compound & space group & system & functional & remark & result \\
\hline
intermetallic MgZr4Rh5 & P4/mmm & - & r²SCAN & metallic, and in good metals electrons carry most of the heat & B/G 4.97; longitudinal speed of sound 4.77 km/s; transverse speed of sound 1.90 km/s; Debye-averaged speed of sound 2.15 km/s; Debye temperature (ΘD) 248 K; minimum lattice thermal conductivity 0.72 W/(m K) \\
CoZnGeO4 & P4122 & - & r²SCAN+U & - & elastic modulus c11 320 GPa; elastic modulus c12 106 GPa; elastic modulus c13 150 GPa; elastic modulus c33 237 GPa; elastic modulus c44 101 GPa; elastic modulus c66 54.3 GPa \\
InBiSb2Te6 & C2 & C2 site ordering, fraction of unlike pairs = 58% & HSE & - & calculated VBM–CBM gap 0.00 eV \\
Sc2Se3O10 & P21/c & H(i) & r²SCAN with HSE06 band edges & - & transition level (+/-) above Ev 3.12 eV; transition level (+/-) below Ec 2.55 eV \\